Calculated properties

| Formula | Space group | System | Method | Wavenumber of the lowest-lying optical phonon at the Brillouin zone centre (negative if imaginary) [cm-1] |
|---|---|---|---|---|
| Pt$_2$Ni$_2$CuRu$_3$ | Fmmm, no. 69 | +2% biaxial strain in the (001) plane, other dimensions held | GGA-PBEsol | 60.18 |